First-principles data

r²SCAN+rVV10 run on LaBiSe₃ (space group P2₁/m), at 600 K finished: lattice thermal conductivity (kL) = 0.75 W m-1 K-1, isotope-pure lattice thermal conductivity (LTC) = 0.75 W m-1 K-1, phonon thermal conductivity κph in grains of size 100 nm = 0.66 W m-1 K-1, phonon thermal diffusivity Dph = 0.53 mm²/s, volumetric heat capacity at constant volume = 1.41 MJ/(m³ K), anharmonic phonon linewidth as a percentage of phonon frequency (weighted by heat capacity) = 6.7
r²SCAN+U+rVV10 run on Sr₃Fe₂O₅Br₂ (space group I4/mmm) finished: phonon cut-off frequency ν_max = 802 cm-1, maximum longitudinal phonon frequency at the Gamma point = 796 cm-1, average phonon wavenumber = 253 cm-1, Debye characteristic temperature from the first moment of the phonon spectrum = 485 K, widest gap in the phonon density of states = 101 cm-1, zero-point vibrational energy (ZPVE) = 47.0 meV per atom
r2SCAN meta-GGA run on LiTaF6 (space group R-3) (remark: without LO-TO splitting) finished: ω_max(Γ) = 703 cm-1
r2SCAN meta-GGA run on low-temperature argyrodite Li₆AsS₅I (remark: signs depend on the cell's orientation) finished: clamped-ion electro-optic coefficient r33 = 0.23 pm/V, clamped-ion electro-optic coefficient r13 = -0.19 pm/V, clamped-ion electro-optic coefficient r21 = 0.33 pm/V, clamped-ion electro-optic coefficient r11 = 0.29 pm/V, clamped-ion electro-optic coefficient r51 = -0.19 pm/V, clamped-ion electro-optic coefficient r62 = 0.33 pm/V
HSE06 hybrid DFT run on Tl₂Hg₃S₄ (space group C2/c) finished: DIBL of the nFET = 84 mV/V, μn along the channel = 34.7 cm²/(V s), POP scattering rate for electrons in the channel = 129.8 per ps, SS (nFET) = 76 mV per decade
r2SCAN meta-GGA run on β-zirconium(IV) molybdate, at 300 K finished: κ_lat (a axis) = 2.4 W m-1 K-1, lattice thermal conductivity along [010] = 1.9 W m-1 K-1, lattice thermal conductivity along the c axis = 2.4 W m-1 K-1
r2SCAN meta-GGA run on YCu₆Ga₆ (space group Immm) finished: shear modulus = 71 GPa, Young's modulus E = 178 GPa
r²SCAN+rVV10 and r²SCAN run on hexagonal gallium monotelluride finished: mean polar LO phonon energy = 25 meV